Task: estimate the r²SCAN-L result for FeB-type hafnium monosilicide.
Answer: volume of the conventional unit cell (Z = 4) 135.2 Å³